Au2Ag [Pnma], (100) surface, 11.6 Å film; r2SCAN meta-GGA (remark: doubtful: the k-mesh, or the interpolation on it, may be too coarse); work function 4.61 eV
hexagonal KSrSb [#194], (10-10)-oriented surface, 20.0 Å thick film; SCAN+rVV10 (remark: doubtful); work function 3.66 eV